r2SCAN predicts that triclinic Ni3RhPd (P-1, #2) has a bare plasma frequency ωpl of 4.62 eV, an RMS Fermi velocity of 3.09 ×10⁵ m/s, a ρλ of 9.05 ×10⁻¹⁶ Ω m², a lowest free-carrier plasma energy of 4.19 eV, a plasma frequency along the direction where it is highest of 5.11 eV and a product of resistivity and electron mean free path along the most favourable axis of 8.25 ×10⁻¹⁶ Ω m². r2SCAN gives hexagonal Mg2InN (P6_3/mmc, #194) a bare plasma frequency ωpl of 4.88 eV, an RMS Fermi velocity of 7.75 ×10⁵ m/s, a ρλ of 18.7 ×10⁻¹⁶ Ω m², a lowest free-carrier plasma energy of 2.03 eV, a plasma frequency along the direction where it is highest of 5.80 eV and a product of resistivity and electron mean free path along the most favourable axis of 14.1 ×10⁻¹⁶ Ω m². r2SCAN gives orthorhombic Ti2NbSi6 (C222, #21) a bare plasma frequency ωpl of 4.40 eV, an RMS Fermi velocity of 6.19 ×10⁵ m/s, a ρλ of 16.8 ×10⁻¹⁶ Ω m², a lowest free-carrier plasma energy of 3.98 eV, a plasma frequency along the direction where it is highest of 4.60 eV and a product of resistivity and electron mean free path along the most favourable axis of 14.6 ×10⁻¹⁶ Ω m². r2SCAN predicts that MoZn2Al (P4/mmm) has a bare plasma frequency ωpl of 4.57 eV, an RMS Fermi velocity of 4.81 ×10⁵ m/s, a ρλ of 12.9 ×10⁻¹⁶ Ω m², a lowest free-carrier plasma energy of 4.27 eV, a plasma frequency along the direction where it is highest of 4.72 eV and a product of resistivity and electron mean free path along the most favourable axis of 12.5 ×10⁻¹⁶ Ω m². r²SCAN+U predicts that tetragonal AlCrSnO6 (P4_2nm, #102) has a bare plasma frequency ωpl of 0.44 eV, an RMS Fermi velocity of 1.14 ×10⁵ m/s, a ρλ of 312 ×10⁻¹⁶ Ω m², a lowest free-carrier plasma energy of 0.43 eV, a plasma frequency along the direction where it is highest of 0.44 eV and a product of resistivity and electron mean free path along the most favourable axis of 290 ×10⁻¹⁶ Ω m². r2SCAN predicts that tetragonal TiRhPd2 (P4/mmm, #123) has a bare plasma frequency ωpl of 4.18 eV, an RMS Fermi velocity of 3.30 ×10⁵ m/s, a ρλ of 10.6 ×10⁻¹⁶ Ω m², a lowest free-carrier plasma energy of 3.96 eV, a plasma frequency along the direction where it is highest of 4.59 eV and a product of resistivity and electron mean free path along the most favourable axis of 7.97 ×10⁻¹⁶ Ω m². r2SCAN predicts that orthorhombic ScNb5 (Cmmm, #65) has a bare plasma frequency ωpl of 5.02 eV, an RMS Fermi velocity of 3.56 ×10⁵ m/s, a ρλ of 7.59 ×10⁻¹⁶ Ω m², a lowest free-carrier plasma energy of 3.94 eV, a plasma frequency along the direction where it is highest of 5.60 eV and a product of resistivity and electron mean free path along the most favourable axis of 6.29 ×10⁻¹⁶ Ω m². r2SCAN gives orthorhombic La3TiN4 (Pmn2_1, #31) a bare plasma frequency ωpl of 1.30 eV, an RMS Fermi velocity of 2.47 ×10⁵ m/s, a ρλ of 81.2 ×10⁻¹⁶ Ω m², a lowest free-carrier plasma energy of 1.10 eV, a plasma frequency along the direction where it is highest of 1.58 eV and a product of resistivity and electron mean free path along the most favourable axis of 57.7 ×10⁻¹⁶ Ω m². r2SCAN predicts that Zr2CoSn2 (C2/m) has a bare plasma frequency ωpl of 1.93 eV, an RMS Fermi velocity of 2.87 ×10⁵ m/s, a ρλ of 41.0 ×10⁻¹⁶ Ω m², a lowest free-carrier plasma energy of 1.61 eV, a plasma frequency along the direction where it is highest of 2.22 eV and a product of resistivity and electron mean free path along the most favourable axis of 32.0 ×10⁻¹⁶ Ω m². r2SCAN predicts that monoclinic AuTeO4 (P2_1/c, #14) has a bare plasma frequency ωpl of 0.62 eV, an RMS Fermi velocity of 1.65 ×10⁵ m/s, a ρλ of 253 ×10⁻¹⁶ Ω m², a lowest free-carrier plasma energy of 0.53 eV, a plasma frequency along the direction where it is highest of 0.67 eV and a product of resistivity and electron mean free path along the most favourable axis of 207 ×10⁻¹⁶ Ω m². r2SCAN gives tetragonal Y2ScMg3 (P4/mmm, #123) a bare plasma frequency ωpl of 3.56 eV, an RMS Fermi velocity of 3.80 ×10⁵ m/s, a ρλ of 16.3 ×10⁻¹⁶ Ω m², a lowest free-carrier plasma energy of 3.55 eV, a plasma frequency along the direction where it is highest of 3.57 eV and a product of resistivity and electron mean free path along the most favourable axis of 16.3 ×10⁻¹⁶ Ω m². r2SCAN predicts that orthorhombic Y2Fe2Rh3B4 (Fmmm, #69) has a bare plasma frequency ωpl of 2.30 eV, an RMS Fermi velocity of 2.72 ×10⁵ m/s, a ρλ of 28.4 ×10⁻¹⁶ Ω m², a lowest free-carrier plasma energy of 1.97 eV, a plasma frequency along the direction where it is highest of 2.70 eV and a product of resistivity and electron mean free path along the most favourable axis of 20.0 ×10⁻¹⁶ Ω m². r2SCAN predicts that cubic Mn2WGa (Fm-3m, #225) has a bare plasma frequency ωpl of 3.57 eV, an RMS Fermi velocity of 4.18 ×10⁵ m/s, a ρλ of 17.1 ×10⁻¹⁶ Ω m² and a spin polarization of the current of 26 %. r²SCAN+rVV10 gives monoclinic NiV2Se6 (C2/m, #12) a bare plasma frequency ωpl of 1.95 eV, an RMS Fermi velocity of 3.30 ×10⁵ m/s, a ρλ of 46.0 ×10⁻¹⁶ Ω m², a lowest free-carrier plasma energy of 0.58 eV, a plasma frequency along the direction where it is highest of 3.05 eV and a product of resistivity and electron mean free path along the most favourable axis of 20.5 ×10⁻¹⁶ Ω m². r2SCAN gives orthorhombic Au2Zn3 (Cmcm, #63) a bare plasma frequency ωpl of 7.63 eV, an RMS Fermi velocity of 12.5 ×10⁵ m/s, a ρλ of 11.0 ×10⁻¹⁶ Ω m², a lowest free-carrier plasma energy of 6.45 eV, a plasma frequency along the direction where it is highest of 8.72 eV and a product of resistivity and electron mean free path along the most favourable axis of 8.86 ×10⁻¹⁶ Ω m². r2SCAN gives ZrFeBC (P4/nmm) a bare plasma frequency ωpl of 2.71 eV, an RMS Fermi velocity of 3.74 ×10⁵ m/s, a ρλ of 27.1 ×10⁻¹⁶ Ω m², a lowest free-carrier plasma energy of 2.06 eV, a plasma frequency along the direction where it is highest of 2.99 eV and a product of resistivity and electron mean free path along the most favourable axis of 22.6 ×10⁻¹⁶ Ω m². r2SCAN predicts that orthorhombic Ni5AuAl6 (Cmmm, #65) has a bare plasma frequency ωpl of 6.72 eV, an RMS Fermi velocity of 7.96 ×10⁵ m/s, a ρλ of 8.89 ×10⁻¹⁶ Ω m², a lowest free-carrier plasma energy of 6.64 eV, a plasma frequency along the direction where it is highest of 6.83 eV and a product of resistivity and electron mean free path along the most favourable axis of 8.65 ×10⁻¹⁶ Ω m². r2SCAN gives Ba3Pd3In8 (Immm) a bare plasma frequency ωpl of 2.74 eV, an RMS Fermi velocity of 5.26 ×10⁵ m/s, a ρλ of 36.7 ×10⁻¹⁶ Ω m², a lowest free-carrier plasma energy of 2.44 eV, a plasma frequency along the direction where it is highest of 3.15 eV and a product of resistivity and electron mean free path along the most favourable axis of 24.4 ×10⁻¹⁶ Ω m². r2SCAN gives tetragonal Pt5AlP (P4/mmm, #123) a bare plasma frequency ωpl of 3.05 eV, an RMS Fermi velocity of 6.59 ×10⁵ m/s, a ρλ of 39.8 ×10⁻¹⁶ Ω m², a lowest free-carrier plasma energy of 2.83 eV, a plasma frequency along the direction where it is highest of 3.43 eV and a product of resistivity and electron mean free path along the most favourable axis of 30.5 ×10⁻¹⁶ Ω m². r2SCAN predicts that monoclinic YGaGe (Cc, #9) has a bare plasma frequency ωpl of 1.74 eV, an RMS Fermi velocity of 4.82 ×10⁵ m/s, a ρλ of 83.9 ×10⁻¹⁶ Ω m², a lowest free-carrier plasma energy of 1.68 eV, a plasma frequency along the direction where it is highest of 1.82 eV and a product of resistivity and electron mean free path along the most favourable axis of 77.0 ×10⁻¹⁶ Ω m². r2SCAN predicts that tetragonal Ti2NiRh2CuAl2 (P-4m2, #115) has a bare plasma frequency ωpl of 2.48 eV, an RMS Fermi velocity of 2.86 ×10⁵ m/s, a ρλ of 23.9 ×10⁻¹⁶ Ω m², a lowest free-carrier plasma energy of 2.36 eV, a plasma frequency along the direction where it is highest of 2.54 eV and a product of resistivity and electron mean free path along the most favourable axis of 23.5 ×10⁻¹⁶ Ω m². r2SCAN predicts that Ba2MgPt2 (Immm) has a bare plasma frequency ωpl of 3.96 eV, an RMS Fermi velocity of 5.28 ×10⁵ m/s, a ρλ of 17.7 ×10⁻¹⁶ Ω m², a lowest free-carrier plasma energy of 3.28 eV, a plasma frequency along the direction where it is highest of 4.26 eV and a product of resistivity and electron mean free path along the most favourable axis of 15.9 ×10⁻¹⁶ Ω m². r2SCAN predicts that Au2ZnAl6 (Immm) has a bare plasma frequency ωpl of 6.26 eV, an RMS Fermi velocity of 10.3 ×10⁵ m/s, a ρλ of 14.1 ×10⁻¹⁶ Ω m², a lowest free-carrier plasma energy of 5.72 eV, a plasma frequency along the direction where it is highest of 6.61 eV and a product of resistivity and electron mean free path along the most favourable axis of 12.8 ×10⁻¹⁶ Ω m². r2SCAN predicts that trigonal YSc3Ni8 (P3m1, #156) has a bare plasma frequency ωpl of 2.35 eV, an RMS Fermi velocity of 2.03 ×10⁵ m/s, a ρλ of 21.7 ×10⁻¹⁶ Ω m², a lowest free-carrier plasma energy of 2.02 eV, a plasma frequency along the direction where it is highest of 2.91 eV and a product of resistivity and electron mean free path along the most favourable axis of 14.9 ×10⁻¹⁶ Ω m².